DFT results

DFT-HSE06 predicts that tellurium-site antimony (Sb_Te) in a-Te33.33O66.67 (mean value for the sites sampled) (remark: this method failed its lab check; a learned potential made the glass) has an effective correlation energy U (charge 0) of -1.53 eV.
DFT-HSE06 predicts that oxygen-site sulfur (S_O) in a-Si33.33O66.67 (mean value for the sites sampled) (remark: this method failed its lab check; a learned potential made the glass; HSE06 spreads holes too much in silica) has an effective correlation energy U (charge +1) of 0.55 eV and an effective correlation energy U (charge 0) of 6.03 eV.
DFT-HSE06 gives interstitial Zn in amorphous Al2O3 (mean over sites) (remark: this method failed its lab check; a learned potential made the glass) an effective correlation energy U (charge +1) of -0.45 eV.
DFT-HSE06 gives zirconium-site carbon (C_Zr) in a-Zr33.33O66.67 (mean value for the sites sampled) (remark: this method failed its lab check; a learned potential made the glass; only 3 of 6 sites gave a value) an effective correlation energy U (charge -1) of -1.31 eV.
DFT-HSE06 gives silicon-site sulfur (S_Si) in a-Si42.86N57.14 (mean value for the sites sampled) (remark: this method failed its lab check in oxides; a learned potential made the glass) an effective correlation energy U (charge +1) of -0.78 eV and an effective correlation energy U (charge 0) of 2.54 eV.
DFT-HSE06 gives magnesium in an interstitial position (Mg_i) in a-La40O60 (mean value for the sites sampled) (remark: this method failed its lab check; a learned potential made the glass) an effective correlation energy U (charge +1) of 0.03 eV.